Calculated properties

Q: What does r2SCAN meta-GGA give for Sc$_{5}$Mg$_{4}$Ag (P4/mmm)?
A: The reflectivity at 450 nm is 54 %, the reflectivity at 550 nm is 55 %, the reflectivity at 633 nm is 55 % and the reflectivity at 650 nm is 55 %.

Task: estimate the r2SCAN meta-GGA result for TaNbFe (I4mm).
Answer: reflectivity at 450 nm 59 %, reflectivity at 550 nm 58 %, reflectivity at 633 nm 62 % and reflectivity at 650 nm 62 %

Task: estimate the r2SCAN meta-GGA result for Mg$_{3}$In$_{5}$ (I4/mmm).
Answer: reflectivity at 450 nm 87 %, reflectivity at 550 nm 87 %, reflectivity at 633 nm 86 % and reflectivity at 650 nm 86 %

Task: estimate the r2SCAN meta-GGA result for Rh2Zn2Al7 (C2/m).
Answer: reflectivity at 450 nm 62 %, reflectivity at 550 nm 61 %, reflectivity at 633 nm 61 % and reflectivity at 650 nm 61 %

Q: What does r2SCAN meta-GGA give for ScNiRuSi2 (I-4m2)?
A: The reflectivity at 450 nm is 44 %, the reflectivity at 550 nm is 45 %, the reflectivity at 633 nm is 60 % and the reflectivity at 650 nm is 60 %.

Task: estimate the r2SCAN meta-GGA result for Pd7Ga2Sn (I4/mmm).
Answer: reflectivity at 450 nm 56 %, reflectivity at 550 nm 58 %, reflectivity at 633 nm 59 % and reflectivity at 650 nm 60 %

Task: estimate the r2SCAN meta-GGA result for Ta$_{4}$W$_{3}$Rh (Pmmm).
Answer: reflectivity at 450 nm 53 %, reflectivity at 550 nm 60 %, reflectivity at 633 nm 64 % and reflectivity at 650 nm 65 %

Q: What does r2SCAN meta-GGA give for Sc$_{3}$C$_{2}$F (Immm)?
A: The reflectivity at 450 nm is 30 %, the reflectivity at 550 nm is 33 %, the reflectivity at 633 nm is 34 % and the reflectivity at 650 nm is 34 %.

Q: What does r2SCAN meta-GGA give for MgNb$_{2}$Ru$_{3}$ (P4/mmm)?
A: The reflectivity at 450 nm is 59 %, the reflectivity at 550 nm is 58 %, the reflectivity at 633 nm is 56 % and the reflectivity at 650 nm is 56 %.

Q: What does r2SCAN meta-GGA give for Cr$_{4}$Mn$_{5}$Al (P4/mmm)?
A: The reflectivity at 450 nm is 43 %, the reflectivity at 550 nm is 42 %, the reflectivity at 633 nm is 42 % and the reflectivity at 650 nm is 42 %.

Q: What does r2SCAN meta-GGA give for Cu5Zn3 (P4/mmm)?
A: The reflectivity at 450 nm is 44 %, the reflectivity at 550 nm is 90 %, the reflectivity at 633 nm is 96 % and the reflectivity at 650 nm is 96 %.

Task: estimate the r2SCAN meta-GGA result for TiNbNi$_{2}$Si$_{4}$ (P4mm).
Answer: reflectivity at 450 nm 49 %, reflectivity at 550 nm 52 %, reflectivity at 633 nm 49 % and reflectivity at 650 nm 49 %

Q: What does r2SCAN meta-GGA give for MgRh$_{4}$Si$_{6}$ (I-42m)?
A: The reflectivity at 450 nm is 38 %, the reflectivity at 550 nm is 40 %, the reflectivity at 633 nm is 40 % and the reflectivity at 650 nm is 39 %.

Task: estimate the r2SCAN meta-GGA result for Au$_{2}$Zn$_{2}$Bi (I4/mmm).
Answer: reflectivity at 450 nm 69 %, reflectivity at 550 nm 69 %, reflectivity at 633 nm 70 % and reflectivity at 650 nm 70 %

Q: What does r2SCAN meta-GGA give for Sr$_{2}$Cu$_{5}$Al$_{5}$ (Pmmm)?
A: The reflectivity at 450 nm is 58 %, the reflectivity at 550 nm is 60 %, the reflectivity at 633 nm is 59 % and the reflectivity at 650 nm is 59 %.

Q: What does r2SCAN meta-GGA give for WNi2Ir2 (C2/m)?
A: The reflectivity at 450 nm is 61 %, the reflectivity at 550 nm is 59 %, the reflectivity at 633 nm is 61 % and the reflectivity at 650 nm is 62 %.